First-principles data

Formula	Symmetry	Functional	Result
Co2Ni2CuRu2	Pm, no. 6	r2SCAN meta-GGA	cell volume (14 atoms) 166.5 Å³
Ba2PtBi2	Immm, no. 71	DFT (PBEsol)	cell volume 330.6 Å³; number of atoms in the cell 10
scandium orthoarsenate	I41/a, no. 88	r2SCAN meta-GGA	cell volume 247.7 Å³; number of atoms in the cell 24
MgGaBi	F-43m, no. 216	r²SCAN+rVV10	cell volume (12 atoms) 315.8 Å³
Sr4GeSb4	P-43n, no. 218	r2SCAN meta-GGA	cell volume 2536 Å³; number of atoms in the cell 72
C15 MgZn2	-	rVV10	cell volume 405.2 Å³; number of formula units Z 8
Nb6SbTe	Pm-3, no. 200	r2SCAN meta-GGA	cell volume 146.6 Å³; number of atoms in the cell 8
Ni27AlSi26	Pm-3m, no. 221	r2SCAN meta-GGA	cell volume 591.8 Å³; number of formula units Z 1
SnCSe4	C2/m, no. 12	DFT (PBEsol)	cell volume 571.4 Å³; number of formula units Z 4
Y5C	C2/m	r2SCAN meta-GGA	cell volume 345.8 Å³; number of atoms in the cell 12
B2 TiCo	Pm-3m	DFT (PBE)	cell volume 26.49 Å³; number of atoms in the cell 2
Cd2SSe	R-3m, no. 166	DFT (PBEsol)	cell volume (hexagonal axes, 12 atoms) 252.5 Å³; volume per atom 21.04 Å³
Cd3PI3	Pm	WC	cell volume 248.1 Å³; number of atoms in the cell 7
Pb4Se3	C2/m, no. 12	r2SCAN meta-GGA	cell volume (Z = 2) 420.0 Å³
WNbS2Se2	Amm2, no. 38	HSE06+D3(BJ)	cell volume 222.3 Å³; number of formula units Z 2
SrLaTa2O3N3	P1, no. 1	r2SCAN meta-GGA	cell volume (Z = 2) 264.6 Å³